Computed values

tetragonal Hg$_5$S$_2$SeTe$_2$ [I$\bar{4}$m2] by Stillinger-Weber (force field) → volume of the unit cell 578.0 Å³, number of atoms in the cell 20
monoclinic Sn$_2$HfGeN$_4$ [Cm] by r2SCAN meta-GGA → volume of the conventional unit cell (16 atoms) 246.1 Å³, volume per atom 15.38 Å³
monoclinic VRuCoNiSi$_8$ [Cm] by MACE-MPA-0 (machine-learned potential) → unit cell volume 338.2 Å³, number of atoms in the cell 24
rhombohedral Fe$_2$CoNi$_2$ [R$\bar{3}$m] by DFT (PBEsol) → volume of the unit cell (hexagonal axes, 15 atoms) 160.5 Å³
Rb2TcCl2Br4 [I4/mmm] by DFT (PBEsol) → unit cell volume 517.9 Å³, number of atoms in the cell 18
cubic Mn$_6$FeGaO$_2$ [Fm$\bar{3}$m] by MS-B86bl → volume of the unit cell 493.4 Å³, number of formula units Z 4
tetragonal Cd$_3$ZnTe$_4$ [I$\bar{4}$2m] by B3LYP → cell volume (16 atoms) 568.0 Å³, volume per atom 35.50 Å³
tetragonal Na$_2$Mg$_5$HfTa$_4$Ru$_4$ [P4mm] by DFT (PBEsol) → unit-cell volume (16 atoms) 311.0 Å³
Cu5Ni3O8 [R-3m] by r2SCAN meta-GGA → unit cell volume (hexagonal axes, 48 atoms) 500.2 Å³
rhombohedral CuZn$_7$Co$_{15}$ThS$_{32}$ [R3m] by r2SCAN meta-GGA → cell volume V (hexagonal axes) 2712 Å³, number of atoms in the cell 168
HfZr2C2 [P3m1] by DFT (PBEsol) → cell volume V 152.1 Å³, number of formula units Z 2, volume per atom 15.21 Å³
tetragonal K$_2$NaIF$_2$ [P4/mmm] by r2SCAN meta-GGA → volume of the conventional unit cell (6 atoms) 138.7 Å³
tetragonal SrAuIn$_2$Ge [I4mm] by PET-MAD-S 1.6 (machine-learned potential) → unit cell volume 245.6 Å³, number of formula units Z 2
monoclinic Zr$_5$TaRu$_8$Ga$_2$ [P2/m] by r2SCAN meta-GGA → unit cell volume (16 atoms) 258.4 Å³
tetragonal TaTcO$_4$ [I4$_1$md] by HSE06 hybrid DFT → cell volume V (24 atoms) 271.4 Å³, volume per atom 11.31 Å³
tetragonal ZnHgSe$_2$ [P$\bar{4}$m2] by revPBE+D3 → unit cell volume (4 atoms) 100.4 Å³
rhombohedral LiVTc$_2$O$_6$ [R3] by r2SCAN meta-GGA → volume of the unit cell (hexagonal axes, 30 atoms) 308.1 Å³
tetragonal vanadium diphosphide (VP$_2$) [I4/mcm] by r2SCAN meta-GGA → cell volume (Z = 4) 166.1 Å³, volume per atom 13.84 Å³
orthorhombic Pd$_2$GeSi [Pmn2$_1$] by DFT (PBEsol) → unit cell volume 121.5 Å³, number of formula units Z 2
tetragonal plutonium diselenide (PuSe$_2$) [P4/nmm] by DFT (PBEsol) → unit-cell volume (Z = 2) 131.6 Å³, volume per atom 21.93 Å³
B4H4S6 [P-1] by r2SCAN+D4 → conventional cell volume 487.2 Å³, number of atoms in the cell 28
tetragonal Rb$_2$PdH$_4$ [I4/mmm] by r2SCAN+rVV10 → unit cell volume 288.5 Å³, number of atoms in the cell 14
tetragonal PtZn$_3$Se$_3$Te [P4/mmm] by DFT (PBEsol) → unit cell volume 152.4 Å³, number of atoms in the cell 8, volume per atom 19.05 Å³
orthorhombic LiFe$_2$SbO$_6$ [Cmc2$_1$] by r2SCAN+U → volume of the unit cell 422.8 Å³, number of atoms in the cell 40